Computed values

PdSn2 with copper occupying 2 out of 8 palladium sites
functional: r2SCAN
relative volume of formation: -5.65 %
Δ_fH: -0.306 eV/atom
E(compound) − E(competing phases): 0.018 eV/atom